{"compound": "tetragonal Sc5Ru4Ge", "space_group": "P4/mmm, #123", "method": "r²SCAN", "nearest neighbours (Sc–Ru) [Å]": 2.70, "nearest neighbours (Sc–Ge) [Å]": 2.86}
{"compound": "orthorhombic Nb2IrZn", "space_group": "Pmmm, #47", "method": "r²SCAN", "reflectance (450 nm) [%]": 52, "reflectance (550 nm) [%]": 54, "reflectance (633 nm) [%]": 56, "reflectance (650 nm) [%]": 56}
{"compound": "monoclinic InGaSSe", "space_group": "C2/m, #12", "method": "LDA", "computed band gap [eV]": 0.89}
{"compound": "orthorhombic Ce2FeGe4", "space_group": "Amm2, #38", "method": "PBEsol", "net moment [μB per atom]": 0.13}
{"compound": "AgCrSnSe3", "space_group": "Cmcm", "method": "r²SCAN", "hole mass (along c) [m_e]": 1.1, "hole mass (along a) [m_e]": 1.1, "hole mass (along b) [m_e]": 1.1}
{"compound": "hexagonal Y2Fe3Ir", "space_group": "P63/mmc, #194", "method": "r²SCAN", "energy of formation [eV per atom]": -0.28}
{"compound": "monoclinic La4PTeS2", "space_group": "P2/m, #10", "method": "r2SCAN+rVV10", "elastic constant (C46) [GPa]": 26.5}
{"compound": "LaIr2/Ga2AsP(110) stack", "method": "r2SCAN with HSE06 band edges", "remark": "this method failed its lab check", "electron barrier [eV]": 1.01, "hole barrier [eV]": 0.80}